Simulation summary

1. Ag2BrI [P63mc], sheet, 2 layers: PET-OMAD-S+D3(BJ) (machine-learned potential) energy of cleavage 0.5 J/m²
2. orthorhombic WSnS4 [Pmmn, no. 59], atomically thin sheet, 2 layers: r²SCAN+rVV10+SOC energy of cleavage 0.4 J/m²
3. trigonal IrSF [P3m1, no. 156], atomically thin sheet, 1 layer: r²SCAN+D3(BJ) energy of cleavage 0.4 J/m²
4. monoclinic VTeSe4 [C2/m, no. 12], atomically thin sheet, 3 layers: rVV10 energy of cleavage 0.4 J/m²
5. Ga4Se3S [Pmc21], sheet, 2 layers: rVV10 energy of cleavage 0.3 J/m²
6. ZrSn2S5Se [Cm], sheet, 2 layers: r²SCAN+D3(BJ) energy of cleavage 0.3 J/m²
7. Zr3Ti2S10 [C2/m], sheet, 1 layer: r²SCAN+D3(BJ) energy of cleavage 0.4 J/m²
8. monoclinic Hf3S4Te2 [C2/m, no. 12], atomically thin sheet, 1 layer: rVV10 energy of cleavage 0.3 J/m²
9. GeBiTe3 [P21/m], sheet, 1 layer: rVV10 energy of cleavage 0.5 J/m²
10. monoclinic HgTeSe2 [C2/m, no. 12], atomically thin sheet, 1 layer: r²SCAN+D3(BJ) energy of cleavage 0.5 J/m²
11. monoclinic HfTiSnS6 [Cm, no. 8], atomically thin sheet, 2 layers: r²SCAN+D3(BJ) energy of cleavage 0.4 J/m²
12. MoO2Cl2 [Cc], sheet, 1 layer: r²SCAN+rVV10 energy of cleavage 0.2 J/m²